Computed values

Task: estimate the r²SCAN result for Au4 Mg5 Zr1 [No. 123].
Answer: Fermi-level DOS including spin-orbit effects 0.40 per eV per atom

Q: What does r²SCAN give for F11 Ga1 Ta2 [No. 72]?
A: The hole mass parallel to the c-axis is 1.5 mₑ, the b-axis hole effective mass is 3.2 mₑ and the hole mass along the a-axis is 5.1 mₑ.

Task: estimate the r²SCAN+rVV10 result for a 2D sheet of Mn1 Se4 Ti1 [No. 12] (1 layer).
Answer: cleavage energy Ecl 0.33 J/m2

Q: What does r²SCAN+rVV10 give for Ca1 Ge2 O5 [No. 2]?
A: The enthalpy of formation is -2.35 eV atom⁻¹.